cubic NiSeTe [P213] was studied in BEEF-vdW, where its optical reflectivity at a wavelength of 589 nm equals 61.06 %, its refractive index at 589 nm equals 2.414, its absorption index k at 589 nm equals 3.626, its refractive index at 193 nm equals 1.628 and its absorption index k at 193 nm equals 1.598.

baddeleyite-type titanium dioxide was studied in r²SCAN, where its elastic constant C44 equals 63.6 GPa, its elastic constant C55 equals 100 GPa, its elastic constant C66 equals 125 GPa, its elastic constant C15 equals 59.5 GPa, its elastic constant C25 equals 10.9 GPa and its elastic constant C35 equals -12.1 GPa.

Within r²SCAN, NiAs-type chromium(II) selenide [P63/mmc] is found to have a net spin moment of 2.00 μB/atom.

Within r²SCAN, the In 3d core level of cubic GaIn7P8 [F-43m] (reference: indium, in space group 139) is found to have a BE relative to the VBM of 443.81 eV, a core-level shift of -0.09 eV, an initial-state shift of -0.72 eV and a final-state screening contribution to the chemical shift of 0.62 eV.

Within r2SCAN+U, trigonal VMnLiF6 [P321] is found to have an e33,max of 0.09 C/m², a largest d33 over all crystal orientations of 2.45 pC/N, a highest piezoelectric charge constant in shear of 6.4 pC/N, a dh of 0.0 pC/N and a largest transverse piezoelectric stress coefficient e31,f of a film clamped in plane of 0.25 C/m².

Within r2SCAN+U, monoclinic CoSrAs2O7 [P21/c] (at 600 K) is found to have a phonon frequency below which 50% of the heat is carried for a grain size of 100 nm of 52 cm⁻¹ and a phonon frequency below which 90% of the heat is carried for a grain size of 100 nm of 158 cm⁻¹.

rhombohedral GaBPAs [R3m] (+1.2% biaxial strain in the (0001) plane) was studied in r²SCAN, where its E_strained − E_unstrained equals 3.547 meV/atom and its average of the two in-plane principal stresses (tension taken as positive) equals 2.789 GPa.

melilite-type V2CoK2O7 was studied in r2SCAN+U and HSE06 (remark: signs depend on the cell's orientation), where its piezoelectric matrix element d14 (strain-charge form) equals 3.9 pC/N and its piezoelectric matrix element d36 (strain-charge form) equals -3.2 pC/N.